compound  space group  functional  result
Sc5HfGa6  Immm  DFT (r2SCAN)  hull distance 99 meV atom⁻¹; cohesive energy 4.20 eV atom⁻¹; DOS at the Fermi level 0.43 per eV per atom; γ$_{bare}$ 12.4 mJ/(mol K²); crystallographic density D$_{x}$ 6.14 g/cm3; formation enthalpy with spin-orbit coupling -0.571 eV atom⁻¹
Mg6Rh5Cu  Immm  DFT (r2SCAN)  hull distance 0.0 meV atom⁻¹; cohesive energy 3.89 eV atom⁻¹; DOS at the Fermi level 0.39 per eV per atom; γ$_{bare}$ 11.0 mJ/(mol K²); crystallographic density D$_{x}$ 6.79 g/cm3
Y$_{3}$MgO  Pm-3m, no. 221  DFT (r2SCAN)  hull distance 28 meV atom⁻¹; cohesive energy 4.69 eV atom⁻¹; DOS at the Fermi level 0.45 per eV per atom; γ$_{bare}$ 5.30 mJ/(mol K²); crystallographic density D$_{x}$ 4.51 g/cm3
Ba$_{2}$NiPt$_{6}$Si  R-3m, no. 166  DFT (r2SCAN)  hull distance 66 meV atom⁻¹; cohesive energy 5.43 eV atom⁻¹; DOS at the Fermi level 0.39 per eV per atom; γ$_{bare}$ 9.1 mJ/(mol K²); crystallographic density D$_{x}$ 12.37 g/cm3; formation enthalpy with spin-orbit coupling -0.652 eV atom⁻¹
Sr$_{6}$Sb$_{2}$PSe  P2$_{1}$/c, no. 14  r2SCAN+rVV10  hull distance 98 meV atom⁻¹; cohesive energy 3.73 eV atom⁻¹; DOS at the Fermi level 0.21 per eV per atom; γ$_{bare}$ 4.9 mJ/(mol K²); crystallographic density D$_{x}$ 4.04 g/cm3; formation enthalpy with spin-orbit coupling -1.379 eV atom⁻¹
Ti$_{2}$PdAu$_{6}$  C2/m, no. 12  DFT (r2SCAN)  hull distance 52 meV atom⁻¹; cohesive energy 4.11 eV atom⁻¹; DOS at the Fermi level 0.56 per eV per atom; γ$_{bare}$ 11.79 mJ/(mol K²); crystallographic density D$_{x}$ 15.23 g/cm3; formation enthalpy with spin-orbit coupling -0.352 eV atom⁻¹
La$_{5}$Mn$_{2}$B$_{6}$  R-3m, no. 166  DFT (r2SCAN)  hull distance 16 meV atom⁻¹; cohesive energy 5.23 eV atom⁻¹; DOS at the Fermi level 0.57 per eV per atom; γ$_{bare}$ 17.6 mJ/(mol K²); crystallographic density D$_{x}$ 6.22 g/cm3
La3Rh2B2P3  I4/mmm  DFT (r2SCAN)  hull distance 101 meV atom⁻¹; cohesive energy 5.71 eV atom⁻¹; DOS at the Fermi level 0.07 per eV per atom; γ$_{bare}$ 1.6 mJ/(mol K²); crystallographic density D$_{x}$ 6.26 g/cm3
MgHf$_{3}$Pt$_{2}$  Pmc2$_{1}$, no. 26  DFT (r2SCAN)  hull distance 28 meV atom⁻¹; cohesive energy 6.18 eV atom⁻¹; DOS at the Fermi level 0.59 per eV per atom; γ$_{bare}$ 8.34 mJ/(mol K²); crystallographic density D$_{x}$ 13.17 g/cm3; formation enthalpy with spin-orbit coupling -0.833 eV atom⁻¹
KMnThS3  Cmcm  r2SCAN+rVV10  hull distance 82 meV atom⁻¹; cohesive energy 5.01 eV atom⁻¹; DOS at the Fermi level 0.20 per eV per atom; γ$_{bare}$ 2.88 mJ/(mol K²); crystallographic density D$_{x}$ 4.64 g/cm3; formation enthalpy with spin-orbit coupling -1.678 eV atom⁻¹
ordered LaGe$_{0.5}$Si$_{0.5}$  Pmc2$_{1}$, no. 26  DFT (r2SCAN)  hull distance 29 meV atom⁻¹; cohesive energy 4.96 eV atom⁻¹; DOS at the Fermi level 0.72 per eV per atom; γ$_{bare}$ 3.38 mJ/(mol K²); crystallographic density D$_{x}$ 5.95 g/cm3
Cu2MnS3  Fdd2  DFT (r2SCAN)  hull distance 16 meV atom⁻¹; cohesive energy 3.87 eV atom⁻¹; DOS at the Fermi level 0.46 per eV per atom; γ$_{bare}$ 6.54 mJ/(mol K²); crystallographic density D$_{x}$ 4.23 g/cm3
Sr$_{4}$Ir  I4$_{1}$/amd, no. 141  DFT (r2SCAN)  hull distance 15 meV atom⁻¹; cohesive energy 3.04 eV atom⁻¹; DOS at the Fermi level 0.61 per eV per atom; γ$_{bare}$ 7.15 mJ/(mol K²); crystallographic density D$_{x}$ 4.37 g/cm3; formation enthalpy with spin-orbit coupling -0.152 eV atom⁻¹
Hg$_{2}$GeSe  Pmn2$_{1}$, no. 31  r2SCAN+rVV10  hull distance 42 meV atom⁻¹; cohesive energy 2.15 eV atom⁻¹; DOS at the Fermi level 0.15 per eV per atom; γ$_{bare}$ 1.36 mJ/(mol K²); crystallographic density D$_{x}$ 9.22 g/cm3; formation enthalpy with spin-orbit coupling -0.084 eV atom⁻¹
CrRh$_{2}$Ir  P4/mmm, no. 123  DFT (r2SCAN)  hull distance 6 meV atom⁻¹; cohesive energy 5.55 eV atom⁻¹; DOS at the Fermi level 0.90 per eV per atom; γ$_{bare}$ 8.48 mJ/(mol K²); crystallographic density D$_{x}$ 13.7 g/cm3; formation enthalpy with spin-orbit coupling -0.183 eV atom⁻¹
CrPt$_{2}$Al$_{4}$  R-3m, no. 166  DFT (r2SCAN)  hull distance 0.0 meV atom⁻¹; cohesive energy 5.08 eV atom⁻¹; DOS at the Fermi level 0.16 per eV per atom; γ$_{bare}$ 2.59 mJ/(mol K²); crystallographic density D$_{x}$ 8.52 g/cm3; formation enthalpy with spin-orbit coupling -0.897 eV atom⁻¹
Rb2Au2Pb  C2/c  DFT (r2SCAN)  hull distance 43 meV atom⁻¹; cohesive energy 2.54 eV atom⁻¹; DOS at the Fermi level 0.21 per eV per atom; γ$_{bare}$ 2.50 mJ/(mol K²); crystallographic density D$_{x}$ 7.70 g/cm3; formation enthalpy with spin-orbit coupling -0.288 eV atom⁻¹
CoNi  Pmmn, no. 59  DFT (r2SCAN)  hull distance 13 meV atom⁻¹; cohesive energy 4.70 eV atom⁻¹; DOS at the Fermi level 0.63 per eV per atom; γ$_{bare}$ 2.96 mJ/(mol K²); crystallographic density D$_{x}$ 9.22 g/cm3
Rh2NbIn  I4/mmm  DFT (r2SCAN)  hull distance 0.0 meV atom⁻¹; cohesive energy 5.45 eV atom⁻¹; DOS at the Fermi level 0.50 per eV per atom; γ$_{bare}$ 4.68 mJ/(mol K²); crystallographic density D$_{x}$ 10.71 g/cm3
Sr$_{2}$MgAg$_{3}$  Fmmm, no. 69  DFT (r2SCAN)  hull distance 62 meV atom⁻¹; cohesive energy 2.52 eV atom⁻¹; DOS at the Fermi level 0.53 per eV per atom; γ$_{bare}$ 7.44 mJ/(mol K²); crystallographic density D$_{x}$ 5.17 g/cm3
ScPdAs  P21/m  DFT (r2SCAN)  hull distance 0.0 meV atom⁻¹; cohesive energy 4.87 eV atom⁻¹; DOS at the Fermi level 0.12 per eV per atom; γ$_{bare}$ 0.87 mJ/(mol K²); crystallographic density D$_{x}$ 7.33 g/cm3
Ti4GeBi2  I4/mcm  DFT (r2SCAN)  hull distance 16 meV atom⁻¹; cohesive energy 4.31 eV atom⁻¹; DOS at the Fermi level 0.89 per eV per atom; γ$_{bare}$ 14.63 mJ/(mol K²); crystallographic density D$_{x}$ 8.14 g/cm3; formation enthalpy with spin-orbit coupling -0.402 eV atom⁻¹
La2Rh3Sn5  Ibam  DFT (r2SCAN)  hull distance 0.0 meV atom⁻¹; cohesive energy 4.84 eV atom⁻¹; DOS at the Fermi level 0.48 per eV per atom; γ$_{bare}$ 11.4 mJ/(mol K²); crystallographic density D$_{x}$ 8.61 g/cm3; formation enthalpy with spin-orbit coupling -0.787 eV atom⁻¹
Ti$_{4}$AlAsN$_{2}$  P-6m2, no. 187  DFT (r2SCAN)  hull distance 77 meV atom⁻¹; cohesive energy 5.68 eV atom⁻¹; DOS at the Fermi level 0.44 per eV per atom; γ$_{bare}$ 8.24 mJ/(mol K²); crystallographic density D$_{x}$ 5.13 g/cm3